lanthanum cobalt manganese oxide (C2/m, monoclinic) | r2SCAN+U | energy above the hull (EAH): 0.0 meV atom⁻¹ | volumetric mass density: 6.87 g cm⁻³
KCrSnS<sub>4</sub> (Pm, monoclinic) | r2SCAN meta-GGA | energy above the hull (EAH): 17 meV atom⁻¹ | cohesive energy: 3.78 eV/atom | volumetric mass density: 3.25 g cm⁻³ | ΔH<sub>f</sub> (incl. SOC): -0.999 eV/atom [measured: KCrSnS4 (trigonal): density = 3.06 g/cm³ (115 K, calculated from X-ray cell)]
Rb<sub>3</sub>K<sub>2</sub>NaI<sub>6</sub> (C2/m, monoclinic) | r2SCAN+rVV10 | energy above the hull (EAH): 11 meV atom⁻¹ | cohesive energy: 2.84 eV/atom | volumetric mass density: 3.53 g cm⁻³ | ΔH<sub>f</sub> (incl. SOC): -1.639 eV/atom
Sr<sub>2</sub>BiAlS<sub>5</sub> (Cmc2<sub>1</sub>, orthorhombic) | r2SCAN meta-GGA | energy above the hull (EAH): 12 meV atom⁻¹ | cohesive energy: 4.29 eV/atom | volumetric mass density: 4.28 g cm⁻³ | ΔH<sub>f</sub> (incl. SOC): -1.559 eV/atom